NaCl-type HoN by r²SCAN => unit cell volume (8 atoms) 114.2 Å³